DFT results

Calculations on SnSi6C3Ge4 (Cm) with PET-OMat-S (machine-learned potential) yield a formation energy per atom of 0.19 eV atom⁻¹. With HSE, we obtain for tetragonal rutile SnO2 a formation energy per atom of -1.69 eV atom⁻¹. Experiment gives it a formation enthalpy of -580.7 kJ/mol, or -2.006 eV/atom (tetragonal, 298 K). With r²SCAN, we obtain for Li2Mg2PdCuSn2 (P-4m2) a formation energy per atom of -0.43 eV atom⁻¹. Calculations on Sr2AuAl (P21/m) with r²SCAN yield a formation energy per atom of -0.51 eV atom⁻¹. With r²SCAN, we obtain for HfTa5C3 (P31m) a formation energy per atom of -0.69 eV atom⁻¹. With HSE, we obtain for Ag2GeSbS4 (Pmn21) (remark: doubtful: it includes the strain energy of another functional's geometry) a formation energy per atom of -0.17 eV atom⁻¹. Calculations on NaLiAu2F8 (C2/m) with optB88-vdW (remark: doubtful: it includes the strain energy of another functional's geometry) yield a formation energy per atom of -1.88 eV atom⁻¹. With SevenNet-0 (machine-learned potential), we obtain for Ti2NbMoAl4 (Pmmm) (remark: doubtful: it relaxed to a cell whose proportions differ from the given one's by over 8%) a formation energy per atom of -0.41 eV atom⁻¹. Calculations on CdBeSSe (R3m) with r²SCAN yield a formation energy per atom of -0.80 eV atom⁻¹. Calculations on W3Te2Se4 (P3m1) with r2SCAN+rVV10 yield a formation energy per atom of -0.40 eV atom⁻¹. With r²SCAN, we obtain for olivine-type Mg2SiS4 a formation energy per atom of -1.33 eV atom⁻¹. With r2SCAN+rVV10, corrected for spin-orbit coupling, we obtain for ZrAu2 (I4/mmm) a formation energy per atom of -0.67 eV atom⁻¹. With r²SCAN, we obtain for Ca4Pt4ZnCd (Pmmn) (superlattice with 2/2 periodicity) a formation energy per atom of -0.92 eV atom⁻¹. With r²SCAN, we obtain for TiTaW14 (Cmmm) a formation energy per atom of -0.05 eV atom⁻¹. With SevenNet-l3i5 (machine-learned potential), we obtain for Y2ScInO (P4/mmm) a formation energy per atom of -1.55 eV atom⁻¹. Calculations on Np2Ni3Si5 (Ibam) with r²SCAN yield a formation energy per atom of -0.72 eV atom⁻¹.